HSE06+D3 gives C10H8N6 in P21 a cell volume V (Z = 2) of 504.5 Å³ and a volume per atom of 10.51 Å³. GGA-PBEsol predicts that TiSi3C4 in P-4m2, no. 115 has a cell volume V of 87.85 Å³, a number of formula units Z of 1 and a volume per atom of 10.98 Å³.